[HSE06] GaSb (gallium antimonide), aluminum hopping between interstitial positions, singly positive: migration barrier (in all three dimensions) = 1.79 eV
[r2SCAN] Ir (#139), point defect As_Ir, site fraction 1/36: substitution energy = 1.46 eV
[r2SCAN] AcMgAgP2 (actinium magnesium silver phosphide) (#156): shear modulus = 42.5 GPa, Young's modulus = 106 GPa, Poisson ratio = 0.25, density = 5.96 g/cm³, hydrostatic bulk modulus = 71.8 GPa, universal anisotropy index = 0.12
[r2SCAN] Cs3(B12H12)I (#166): electron mass (in the ab plane) = 0.40 m_e, electron mass (along c) = 0.53 m_e
[r2SCAN] LaCoSi3 (lanthanum cobalt silicide) (#107): formation energy = -0.62 eV/atom
[HSE06] Zn(NH3)CO3 (#33): electronic permittivity = 2.37, refractive index = 1.54, birefringence = 0.082, reflectance below the gap = 0.045, electronic polarisability = 6.83 Å³ per formula unit
[r2SCAN] Ba2PtAuZn intermetallic (#11): mean Bader basin volume (Ba) = 30.9 Å³, mean Bader basin volume (Pt) = 30.0 Å³, mean Bader basin volume (Au) = 38.0 Å³, mean Bader basin volume (Zn) = 17.9 Å³
[r2SCAN+rVV10] SrSn4Se8 (strontium tin selenide) (#166): interband ε2 (3 eV) = 5.3, interband ε2 (5 eV) = 10
[r2SCAN] Ta2O5 (tantalum oxide) (#65), +2.4% biaxial strain parallel to (010): energy relative to the unstrained cell = 25.37 meV/atom, mean in-plane stress, positive in tension = 11.81 GPa
[r2SCAN] ZrNi4As2 (zirconium nickel arsenide) (#136): plasma frequency = 3.20 eV, rms Fermi velocity = 2.66 ×10⁵ m/s, resistivity times mean free path = 14.0 ×10⁻¹⁶ Ω m², lowest plasma frequency = 2.92 eV, highest plasma frequency = 3.70 eV, resistivity times mean free path along best axis = 10.3 ×10⁻¹⁶ Ω m²
[r2SCAN] MoRu4Ga3 (I4/mmm): elastic constant (C11) = 393 GPa, elastic constant (C12) = 174 GPa, elastic constant (C13) = 179 GPa, elastic constant (C33) = 391 GPa, elastic constant (C44) = 105 GPa, elastic constant (C66) = 109 GPa
[r2SCAN] MgCd2O3 (P-3m1): mean Bader basin volume (Mg) = 4.8 Å³, mean Bader basin volume (Cd) = 13.5 Å³, mean Bader basin volume (O) = 13.0 Å³
[HSE06] GeSiCSn (I212121): mean electron effective mass = 0.32 m_e
[r2SCAN] La2Zn5Si (lanthanum zinc silicide) (#63): interband ε2 (3 eV) = 14, interband ε2 (5 eV) = 8.4
[r2SCAN] argutite (GeO2), (100) face, terminated by O over Ge: calculated gap at face = 2.51 eV
[r2SCAN+U] CsNaNpBr5 (cesium sodium neptunium bromide) (#15): net magnetic moment = 0.50 μB/atom
[r2SCAN+SOC] ordered Bi2Te1.5Se1.5 (#160) (remark: The undoped crystal's own electrons and holes change the coefficient by 10 μV/K or more up to 10¹⁹ per cm³ at 300 K, up to 10²⁰ at 600 K and up to 10²⁰ at 900 K, and the second set's often at heavier doping and lower temperature too. Those values hang on the gap, and on giving electrons and holes the same relaxation time. r2SCAN usually makes a gap too narrow. HSE06 gives these bands a gap of 0.17 eV): undoped conductivity over relaxation time (a, 300 K) = 0.21 ×10¹⁸ per Ω m s, undoped conductivity over relaxation time (a, 600 K) = 1.7 ×10¹⁸ per Ω m s, undoped conductivity over relaxation time (a, 900 K) = 3.9 ×10¹⁸ per Ω m s
[r2SCAN] Ti4SnN2Se (#187): colour CIELAB (L*) = 76, colour CIELAB (a*) = 2, colour CIELAB (b*) = 3, colour CIELAB (C*) = 4
[r2SCAN shifted to the HSE06 gap] La2PuN4 (lanthanum plutonium nitride) (#55): refractive index at long wavelengths = 3.06, electronic permittivity = 9.34, birefringence at long wavelengths = 0.474, birefringence at 589 nm = 2.170, onset of direct absorption at 1 per μm = 1.72 eV, calculated onset above band gap = 0.02 eV
[r2SCAN+D3(BJ)] HfSn2Se6 (hafnium tin selenide) (#148), +2% biaxial strain parallel to (0001): energy relative to the unstrained cell = 7.825 meV/atom, mean in-plane stress, positive in tension = 2.315 GPa
[revPBE] Rh: longitudinal speed of sound = 6.05 km/s, transverse speed of sound = 3.49 km/s, Debye temperature = 474 K; vs expt.: longitudinal speed of sound = 6190 m/s (fcc, 293 K), transverse speed of sound = 3470 m/s, or 3.47 km/s, Debye temperature = 480 K (0 K)
[r2SCAN+rVV10 shifted to the HSE06 gap] C17H10BrNO3 (#2): onset of direct absorption at 1 per μm = 3.15 eV, calculated onset above band gap = 0.07 eV, onset of direct absorption at 10 per μm = 3.18 eV, direct absorption at 589 nm = 0.00 per μm, efficiency of an ideal solar cell 0.5 μm thick by direct absorption = 3.0 %
[r2SCAN] Zn3BeS4 (zinc beryllium sulfide) (#215): rms displacement along one axis at 0 K (Zn) = 0.046 Å, rms displacement along one axis at 0 K (Be) = 0.069 Å, rms displacement along one axis at 0 K (S) = 0.048 Å
[r2SCAN+rVV10] cubic VN (100)/tetragonal Ta2B (001) interface: work of separation = 4.17 J/m², shortest distance across = 2.10 Å, contact potential = -1.23 eV
[r2SCAN] V2IrPt5 intermetallic (#38): volume = 14.6 Å³/atom
[r2SCAN] BaGa3Ge (I4mm): bulk modulus = 54 GPa
[r2SCAN+rVV10] Cs3TlPu2Cl9 (cesium thallium plutonium chloride) (#12): formation energy = -2.23 eV/atom
[r2SCAN+rVV10] C8H10K2O10 (#14): energy above hull = 117 meV/atom, cohesive energy = 4.82 eV/atom, density = 1.99 g/cm³
[r2SCAN+U+rVV10] CuMnBr6 (C2/m): mean Bader basin volume (Cu) = 11.6 Å³, mean Bader basin volume (Mn) = 9.7 Å³, mean Bader basin volume (Br) = 32.8 Å³
[HSE06] Cs2CuF6 (cesium copper fluoride) (#139): calculated band gap = 1.98 eV
[PBEsol+U+SOC] AmI2 (P21/c): calculated band gap = 1.51 eV
[r2SCAN+rVV10 with HSE06 band edges] R-3m RbLuS2(10-14) on Pnma CsPbBr3(010): valence offset (film less substrate) = 0.155 eV, conduction offset (film less substrate) = 1.72 eV